Calculated properties

Calculations on Na$_2$SeO$_4$ (space group Fddd) (gap: G0W0) with the Bethe-Salpeter equation (on r2SCAN's bands) yield a BSE binding energy of the lowest singlet exciton of 2.047 eV, an energy of the first bright exciton relative to the lowest singlet exciton of 1440 meV, an energy of the first non-dark singlet exciton relative to the lowest singlet of 232 meV and an E(S$_1$) − E(T$_1$) of 533.3 meV.
Calculations on β-SeO$_2$ with the Bethe-Salpeter equation (on r2SCAN's bands) yield a BSE binding energy of the lowest singlet exciton of 1.339 eV, an energy of the first bright exciton relative to the lowest singlet exciton of 0.000 meV, an energy of the first non-dark singlet exciton relative to the lowest singlet of 0.000 meV, a total oscillator strength f$_{tot}$ of the first bright exciton of 3.57 per nm³, an oscillator strength f of the lowest-energy bright exciton, maximized over light polarization of 10.7 per nm³ and an E(S$_1$) − E(T$_1$) of 522.3 meV.
With the Bethe-Salpeter equation (on r2SCAN's bands), we obtain for NaCaSnCl$_5$ (space group Cm) a BSE binding energy of the lowest singlet exciton of 0.868 eV, an energy of the first bright exciton relative to the lowest singlet exciton of 0.000 meV, an energy of the first non-dark singlet exciton relative to the lowest singlet of 0.000 meV, a total oscillator strength f$_{tot}$ of the first bright exciton of 3.01 per nm³, an oscillator strength f of the lowest-energy bright exciton, maximized over light polarization of 9.0 per nm³ and an E(S$_1$) − E(T$_1$) of 361.6 meV.
With the Bethe-Salpeter equation (on r2SCAN's bands), we obtain for NaCaSnBrCl$_4$ (space group P2$_1$/c) a BSE binding energy of the lowest singlet exciton of 0.711 eV.
With the Bethe-Salpeter equation (on r2SCAN's bands), we obtain for Rb6PdGe4Cl24 (space group C2/m) a BSE binding energy of the lowest singlet exciton of 2.410 eV, an energy of the first non-dark singlet exciton relative to the lowest singlet of 1979 meV and an E(S$_1$) − E(T$_1$) of 549.8 meV.
Calculations on Ba$_2$NdAlO$_5$ (space group P2$_1$) with the Bethe-Salpeter equation (on r2SCAN's bands) yield a BSE binding energy of the lowest singlet exciton of 0.725 eV, an E(S$_1$) − E(T$_1$) of 68.2 meV, an oscillator strength f of the lowest-energy bright exciton, maximized over light polarization of 0.4 per nm³, a total oscillator strength f$_{tot}$ of the first bright exciton of 0.14 per nm³, an energy of the first non-dark singlet exciton relative to the lowest singlet of 0.000 meV and an energy of the first bright exciton relative to the lowest singlet exciton of 145 meV.
With the Bethe-Salpeter equation (on r2SCAN's bands), we obtain for Ba$_2$HgF$_6$ (space group P2$_1$/c) (gap: G0W0) a BSE binding energy of the lowest singlet exciton of 1.581 eV, an energy of the first bright exciton relative to the lowest singlet exciton of 191 meV, an energy of the first non-dark singlet exciton relative to the lowest singlet of 28 meV, a total oscillator strength f$_{tot}$ of the first bright exciton of 0.14 per nm³, an oscillator strength f of the lowest-energy bright exciton, maximized over light polarization of 0.4 per nm³ and an E(S$_1$) − E(T$_1$) of 1303.8 meV.
With the Bethe-Salpeter equation (on r2SCAN's bands), we obtain for K$_3$NaMo$_2$O$_8$ (space group P-3m1) (gap: G0W0) a BSE binding energy of the lowest singlet exciton of 3.014 eV, an energy of the first bright exciton relative to the lowest singlet exciton of 315 meV, an energy of the first non-dark singlet exciton relative to the lowest singlet of 315 meV, a total oscillator strength f$_{tot}$ of the first bright exciton of 0.32 per nm³, an oscillator strength f of the lowest-energy bright exciton, maximized over light polarization of 0.5 per nm³ and an E(S$_1$) − E(T$_1$) of 437.3 meV.
With the Bethe-Salpeter equation (on r2SCAN's bands), we obtain for Sr$_3$HgGa$_8$(SeO$_3$)$_{16}$ (space group P1) a BSE binding energy of the lowest singlet exciton of 1.071 eV, a total oscillator strength f$_{tot}$ of the first bright exciton of 0.11 per nm³, an oscillator strength f of the lowest-energy bright exciton, maximized over light polarization of 0.3 per nm³ and an E(S$_1$) − E(T$_1$) of 568.5 meV.
Calculations on LiTmSiO$_4$ (space group Pnma) with the Bethe-Salpeter equation (on r2SCAN's bands) yield a BSE binding energy of the lowest singlet exciton of 0.744 eV, an energy of the first non-dark singlet exciton relative to the lowest singlet of 285 meV and an energy of the first bright exciton relative to the lowest singlet exciton of 285 meV.